Within r2SCAN+rVV10, ScGeSe (P4/nmm) is found to have a modulus of rigidity (G) of 52 GPa and an E-modulus of 130 GPa.